Q: What does r²SCANh give for Au1 Ca8 O48 Ta15 (P1)?
A: The total spin moment is 0.00 μB per formula unit.

Q: What does HSE06 give for F1 O1 Tb1 (P4/nmm) (remark: another spin order may be lower)?
A: The magnetic moment is 6.0 μB per formula unit.

Task: estimate the r2SCAN result for C2 In2 Nb1 Ti3 (P3m1).
Answer: total spin moment per formula unit 0.00 μB

Task: estimate the HSE06 result for Ag1 Bi2 O10 Ta1 Te2 (P1̄).
Answer: total spin moment 0.00 μB per formula unit